1. ScSr2O4 (space group No. 139): r2SCAN meta-GGA unit cell volume 210.3 Å³, number of formula units Z 2
2. BeB2F8 (space group No. 130): r2SCAN meta-GGA conventional cell volume (44 atoms) 548.7 Å³